Calculated properties

B2 FeCo [No. 221], diffusion of interstitial Co, path: the easiest
functional: r2SCAN on a learned potential's paths
migration energy: 0.34 eV

InGaZnO4 [No. 10], diffusion of interstitial vanadium, ordered crystalline, +2 charge state, unpaired electrons: 3
functional: DFT-r2SCAN
remark: In r2SCAN a form with the displaced host atom further from the guest, or the host further rearranged, lies up to 0.3 eV below the lowest compact form; At the lowest form or the saddle a carrier is only weakly bound, and spreads over much of the supercell
Em along [0 1 0]: 1.05 eV